First-principles data

Calculations on Zn3TeSe2 (space group #9) with r²SCAN+rVV10 yield an rms vibrational amplitude of zinc along a single axis at T = 0 K of 0.049 Å, an rms vibrational amplitude of tellurium along a single axis at T = 0 K of 0.038 Å and an rms vibrational amplitude of selenium along a single axis at T = 0 K of 0.042 Å.
With r2SCAN meta-GGA, we obtain for the (0 1 0) face of Mg2Rh3Si (space group #65) (19.0 Å slab) an E_surf of 1.91 J m⁻².
With r2SCAN meta-GGA, we obtain for AuTl2 (space group #140) a resistivity–mean free path product along the worst axis of 21.2 ×10⁻¹⁶ Ω m².
With WC, we obtain for Hf6ZrNbN8 (space group P3m1) (remark: doubtful: it includes the strain energy of another functional's geometry) a ΔEf of -1.82 eV atom⁻¹.